- AlB2-type titanium diboride (TiB2) [P6/mmm]: r2SCAN Cv (T = 50 K) 0.6 J/(mol K), Cv (T = 100 K) 7.2 J/(mol K), Cv (T = 200 K) 27.6 J/(mol K), Cv (T = 298 K) 43.2 J/(mol K), Cv (T = 600 K) 63.9 J/(mol K), Cv (T = 1000 K) 70.5 J/(mol K); vs observed: heat capacity 45.24 J/(mol K) (303.15 K)